First-principles data

NiVSe2 [P2_1/m] by DFT-HSE06 → calculated minimum direct energy gap 0.37 eV
CrMn2Rh [P4/mmm] by DFT-r2SCAN → CIELAB lightness L* 74, CIELAB a* (+ red, − green) 1, CIELAB b* -1, C* value in CIELAB color space 1
Ti2V3Al3 [Pmmm] by DFT-r2SCAN → E_f -0.28 eV atom⁻¹
ZnBeS2 [Pmn2_1] by DFT-r2SCAN → Zn-site Vzz -0.56 ×10²¹ V/m², electric field gradient asymmetry η at the zinc nucleus 0.18, magnitude of the Zn quadrupole coupling constant 1.65 MHz, max. NQR freq. (Zn) 0.493 MHz, Be-site Vzz -0.06 ×10²¹ V/m², electric field gradient asymmetry η at the beryllium nucleus 0.26
chalcopyrite ZnGeP2 [I-42d], P on Zn's site by r2SCAN with HSE06 band edges → trap level Et − Ev (3+/2+) 0.11 eV, trap depth Ec − Et (3+/2+) 1.77 eV, trap level Et − Ev (2+/1+) 0.49 eV, trap depth Ec − Et (2+/1+) 1.40 eV, trap level Et − Ev (1+/0) 1.11 eV, donor ionization energy (1+/0) 0.78 eV
V2Te2O9 [P2_1/c], point defect H_i by DD-RSH-CAM → trap level Et − Ev (1+/0) 1.24 eV, donor ionization energy (1+/0) 3.05 eV
Ra2GdAg5S6 [C2/m] by r2SCAN shifted to the HSE06 gap → refractive index at 589 nm in a direction 26° from the a axis 2.66, n (E ∥ b, λ = 589 nm) 2.67, index of refraction at 589 nm for light polarized 31° from the c-axis 2.74
Ba2Pt7Al12 [P-6] by DFT-r2SCAN → interband imaginary permittivity ε″ at 3 eV 14, interband imaginary permittivity ε″ at 5 eV 7.2
TmCuSn [P6_3/mmc] by DFT-r2SCAN → mean Bader effective charge QB of Tm 1.58 e, mean Bader effective charge QB of Cu -0.55 e, mean Bader effective charge QB of Sn -1.03 e
Y2ScRh3 [P4/mmm] by DFT-r2SCAN → mean Bader effective charge QB of Y 1.60 e, mean Bader effective charge QB of Sc 1.59 e, mean Bader effective charge QB of Rh -1.59 e
ZrTaRu2 [P4/mmm] by r2SCAN+D3(BJ)-ATM → DOS within ~0.2 eV of EF 0.748 states/eV per atom, average vF 3.739 10⁵ m/s
HfRuPdGa [I-4m2] by DFT-PBEsol → Debye temperature from elastic constants 328.1 K
Mg3Hg2Se5 [I-4m2] by r2SCAN and r2SCAN+rVV10 → n (E ⊥ c) 2.568, n (E ∥ c) 2.396
PtS2 on ZrS2 by r2SCAN+rVV10 with HSE06 band edges (remark: this method failed a lab check: barrier for holes) → valence band step from PtS2 to ZrS2 -0.071 eV
La2AgCuO2S2 [P-4m2] by DFT-r2SCAN → Cu-site Vzz -0.013 ×10²¹ V/m², electric field gradient asymmetry η at the copper nucleus 0.00, magnitude of the Cu quadrupole coupling constant 0.070 MHz, max. NQR freq. (Cu) 0.035 MHz, S-site Vzz 1.38 ×10²¹ V/m², electric field gradient asymmetry η at the sulfur nucleus 0.58
CsRbPtH4 [I-4m2], +2% uniaxial strain along [100] by DFT-PBEsol → mean atomic volume 22.0 Å³/atom